Computed values

Task: estimate the r2SCAN+U result for ScCr2VO6 in R3.
Answer: band gap pressure coefficient -3.2 meV/GPa, computed slope of E_g versus the natural logarithm of volume 0.69 eV, computed dE_g^dir/d ln V 0.72 eV, d(log moment)/d(log volume) 0.27 and K 217 GPa

Task: estimate the r²SCAN result for Cu3La2RhSn4 in P-4m2.
Answer: real dielectric function ε_1(633 nm) -4.6 and Im(ε) at 633 nm 18

Task: estimate the derived from HSE06, and from the study of doping limits (r2SCAN+rVV10, against HSE06's band edges) result for BeInLiMgTe4 in I-4.
Answer: energy difference between the n-type and p-type doping limits 0.85 eV

Task: estimate the r2SCAN with HSE06 band edges result for a N-on-O substitution in O8P2SnSr in C2/c (site 8f at 0.16 0.46 0.4).
Answer: unpaired-electron count n_unp at a net charge of +1 0.00, unpaired-electron count n_unp at a net charge of 0 1 and unpaired-electron count n_unp at a net charge of -1 0.00

Task: estimate the r2SCAN+rVV10 and r2SCAN result for Ag2CdSSiTe3 in Cm.
Answer: elastic tensor component C11 68.9 GPa, elastic tensor component C12 30.8 GPa, elastic tensor component C13 40.4 GPa, elastic tensor component C22 74.8 GPa, elastic tensor component C23 41.5 GPa and elastic tensor component C33 57.3 GPa

Q: What does r²SCAN give for Ag2MgSiTe4 in I-42m?
A: The heat of formation is -0.33 eV per atom.

Q: What does r2SCAN with HSE06's shift give for amorphous Hf-La-Al-O (cation ratio Hf:La:Al = 72:20:8) (remark: a learned potential made the glass)?
A: The computed Tauc optical gap is 5.583 eV and the index of refraction at 633 nm is 2.039.

Q: What does PET-MAD-S 1.6 (machine-learned potential) give for TiS2 in P42/mnm (remark: without LO-TO splitting)?
A: The maximum zone-center phonon frequency (no LO-TO splitting) is 400 cm⁻¹.

Task: estimate the r2SCAN+rVV10 result for zinc-blende PoZn (remark: may be too low, without LO-TO splitting).
Answer: ω_max 180 cm⁻¹

Q: What does PBEsol give for Ru2AgCu3 in Amm2?
A: The lowest zone-center optical phonon frequency (negative if imaginary) is 63.98 cm⁻¹.

Task: estimate the r2SCAN+D4 result for As4N6O in Pnnm (remark: doubtful).
Answer: harmonic average of the effective mass of holes over crystal directions 3.992 m0

Q: What does r²SCAN give for BaPb2 in Pnma?
A: The lattice constant a is 9.990 Å, the b-axis length is 7.471 Å, the unit-cell edge length c is 12.46 Å, the volumetric mass density is 7.882 g/cm^3, the ⟨d_NN⟩ is 3.282 Å and the average distance from Ba to its 9 nearest neighbors is 3.755 Å.

Q: What does r2SCAN + spin-orbit coupling give for holes in Ca3Ge2P4 in P21/c (remark: The undoped crystal's own electrons and holes change the coefficient by 10 μV/K or more up to 10¹⁸ per cm³ at 900 K, and the second set's often at heavier doping and lower temperature too. Those values hang on the gap, and on giving electrons and holes the same relaxation time. r2SCAN usually makes a gap too narrow. HSE06 gives these bands a gap of 1.37 eV)?
A: The maximum power factor divided by relaxation time at 300 K is 3.4 ×10¹⁰ W/(m K² s), the maximum power factor divided by relaxation time at 600 K is 8.1 ×10¹⁰ W/(m K² s) and the maximum power factor divided by relaxation time at 900 K is 14 ×10¹⁰ W/(m K² s).

Task: estimate the r2SCAN+rVV10 and r2SCAN result for Ba2Ca2As2O in I4/mmm.
Answer: Froehlich coupling parameter of the electron polaron 1.02, electron-polaron binding energy E_b 29 meV, conduction-band polaron mass 0.29 m0, Fröhlich α (holes) 1.22, E_b (hole polaron) 35 meV and polaron mass for holes 0.44 m0

Q: What does r2SCAN+rVV10 give for AlP2Sc in P3m1?
A: The heat of formation is -1.19 eV per atom.

Task: estimate the r²SCAN result for the BAs(001)–TiGa3 interface.
Answer: interface energy 1.11 J/m2